CaMgPt2Ge2 [#164] by r2SCAN => ρλ along the worst axis 29.7 ×10⁻¹⁶ Ω m²
SrNi4Ga6 [#187] by r2SCAN => ρλ along the worst axis 26.4 ×10⁻¹⁶ Ω m²
Mg2Au2Sb [#127] by r2SCAN => ρλ along the worst axis 16.0 ×10⁻¹⁶ Ω m²
DyFe2SiC [#63] by r2SCAN => ρλ along the worst axis 39.9 ×10⁻¹⁶ Ω m²
AgGa6Al3 [#36] by r2SCAN => ρλ along the worst axis 29.0 ×10⁻¹⁶ Ω m²
La3NiGe3 [#12] by r2SCAN => ρλ along the worst axis 42.2 ×10⁻¹⁶ Ω m², transport spin polarization 21 %
Co6Ge2Si [#38] by r2SCAN => ρλ along the worst axis 61.4 ×10⁻¹⁶ Ω m²
ScHf2Ni9 [#166] by r2SCAN => ρλ along the worst axis 18.9 ×10⁻¹⁶ Ω m², transport spin polarization -2 %
CrRh5Zn4 [#123] by r2SCAN => ρλ along the worst axis 15.7 ×10⁻¹⁶ Ω m²
Cu3Ga4Se8 [#81] by r2SCAN => ρλ along the worst axis 48.3 ×10⁻¹⁶ Ω m²
TiRhSn [#194] by r2SCAN => ρλ along the worst axis 19.4 ×10⁻¹⁶ Ω m²
ScHfRuRh [#99] by r2SCAN => ρλ along the worst axis 31.2 ×10⁻¹⁶ Ω m²
Ba2PdAg3Bi4 [P-4m2] by r2SCAN+rVV10 => ρλ along the worst axis 45.3 ×10⁻¹⁶ Ω m²
Cs2MnI5 [P4/mmm] by r2SCAN+U+rVV10 => ρλ along the worst axis 104 ×10⁻¹⁶ Ω m², transport spin polarization 91 %
Zr3Sn [#63] by r2SCAN => ρλ along the worst axis 25.8 ×10⁻¹⁶ Ω m²
NiGaS2 [#115] by r2SCAN => ρλ along the worst axis 207 ×10⁻¹⁶ Ω m², transport spin polarization -100 %
SrNi2Pt3 [P6/mmm] by r2SCAN => ρλ along the worst axis 20.5 ×10⁻¹⁶ Ω m²
Sr2Pt3Zn4In [#115] by r2SCAN => ρλ along the worst axis 30.4 ×10⁻¹⁶ Ω m²
PrNiZn [#189] by r2SCAN => ρλ along the worst axis 21.7 ×10⁻¹⁶ Ω m²
ZrPdAs2 [#129] by r2SCAN => ρλ along the worst axis 31.0 ×10⁻¹⁶ Ω m²
HfV6Ge6 [#191] by r2SCAN => ρλ along the worst axis 31.5 ×10⁻¹⁶ Ω m²
Ni3Cu [#47] by r2SCAN => ρλ along the worst axis 7.77 ×10⁻¹⁶ Ω m², transport spin polarization 56 %
SrPd6Cu6 [#71] by r2SCAN => ρλ along the worst axis 19.2 ×10⁻¹⁶ Ω m²
TiZnAl [#187] by r2SCAN => ρλ along the worst axis 41.9 ×10⁻¹⁶ Ω m²